Computed values

cubic LaYIr₄ in F-43m, No. 216 / DFT (r2SCAN) / electron-phonon coupling constant λ: 0.277 / electron MFP at 300 K: 4.490 nm